Computed values

CO₂-III (Cmce, No. 64)
functional: HSE06+D3
remark: doubtful: two programs disagree under rVV10
unit cell volume: 182.0 Å³
number of formula units Z: 4
volume per atom: 15.17 Å³

InLaSe₂ (Pmn2₁, No. 31)
functional: HSE06
cell volume (8 atoms): 215.1 Å³

Ru₂GaV (P4/mmm, No. 123)
functional: GGA-PBEsol
cell volume V (4 atoms): 52.71 Å³

Zn₄Se₃S (Pm3̄m, No. 221)
functional: GGA-PBEsol
cell volume (8 atoms): 141.6 Å³

HgSnSe₂ (Cm, No. 8)
functional: PBE+D3(BJ)
unit cell volume: 210.4 Å³
number of atoms in the cell: 8

Ga₃Hf₂ (Cmcm, No. 63)
functional: SevenNet-0 (machine-learned potential)
cell volume V: 364.3 Å³
number of formula units Z: 4

In₃ZnSe₃S (Pm3̄m, No. 221)
functional: r²SCAN
unit cell volume: 182.7 Å³
number of atoms in the cell: 8

Sn₄CdS₅ (R3̄m, No. 166)
functional: r²SCAN
cell volume V (hexagonal axes, Z = 3): 711.5 Å³

Li₂RbCsI₄ (Imm2, No. 44)
functional: r²SCAN
conventional cell volume: 666.6 Å³
number of atoms in the cell: 16
volume per atom: 41.66 Å³

SD-Li₂PO₂N
functional: r²SCAN
unit cell volume (Z = 4): 228.2 Å³

Nb₃Mg₂F₁₅ (P2/m, No. 10)
functional: r²SCAN
conventional cell volume (Z = 1): 333.8 Å³

SnTe (Pnma, No. 62)
functional: optB86b-vdW
volume of the conventional unit cell (8 atoms): 254.6 Å³
volume per atom: 31.82 Å³

Sn₂Fe₆Ti₃C (P3̄m1, No. 164)
functional: SevenNet-l3i5 (machine-learned potential)
volume of the unit cell: 158.7 Å³
number of atoms in the cell: 12

brookite (TiO₂)
functional: GGA-PBEsol
cell volume: 255.6 Å³
number of atoms in the cell: 24

SnCuYS₃ (Ama2, No. 40)
functional: r²SCAN
conventional cell volume: 529.6 Å³
number of formula units Z: 4

K₃B₆O₁₀Br (R3m, No. 160)
functional: B3LYP
cell volume (hexagonal axes, 60 atoms): 811.8 Å³

CuMnTeI (I212121)
functional: HSE06
cell volume: 492.8 Å³
number of atoms in the cell: 16

Rb3KTe2 (P-4m2)
functional: HSE06
unit-cell volume: 304.3 Å³
number of atoms in the cell: 6
volume per atom: 50.71 Å³

4H-Ge (P6₃/mmc, No. 194)
functional: GGA-PBEsol
cell volume V: 182.5 Å³
number of atoms in the cell: 8

NbSrLiS₄ (I4̄, No. 82)
functional: GGA-PBE
conventional cell volume: 354.9 Å³
number of atoms in the cell: 14

Zn₃PbSe₂STe (Cm, No. 8)
functional: PET-MAD-S 1.6 (machine-learned potential)
unit cell volume (Z = 2): 414.3 Å³

MgZnO2 (P3m1)
functional: GGA-PBEsol
volume of the conventional unit cell: 47.43 Å³
number of atoms in the cell: 4
volume per atom: 11.86 Å³

BaLiCl₃ (Imma, No. 74)
functional: PBE0
conventional cell volume (20 atoms): 483.2 Å³

MoNbTi₂S₈ (C2/m, No. 12)
functional: GFN1-xTB (tight binding)
volume of the unit cell: 419.2 Å³
number of atoms in the cell: 24
volume per atom: 17.47 Å³

Au₆SrBa₂ (P6/mmm, No. 191)
functional: GGA-PBEsol
unit cell volume (Z = 1): 237.7 Å³

RhCu4Al3 (P3m1)
functional: GGA-PBEsol
volume of the unit cell (8 atoms): 105.1 Å³

NiSe (P42/mmc)
functional: r²SCAN
volume of the unit cell (Z = 2): 74.03 Å³

VTiSi₄ (Amm2, No. 38)
functional: r²SCAN
unit-cell volume: 161.7 Å³
number of formula units Z: 2

FeBrF₃ (P2₁, No. 4)
functional: r2SCAN+U+rVV10
unit cell volume: 166.1 Å³
number of atoms in the cell: 10

In₃Al₃P₅Bi (Cm, No. 8)
functional: GGA-PBEsol
conventional cell volume: 587.1 Å³
number of formula units Z: 2
volume per atom: 24.46 Å³

wurtzite BP
functional: r²SCAN
unit-cell volume (4 atoms): 46.72 Å³

Al₂YLa (P4/mmm, No. 123)
functional: PET-OMat-S (machine-learned potential)
unit-cell volume (Z = 1): 101.4 Å³
volume per atom: 25.36 Å³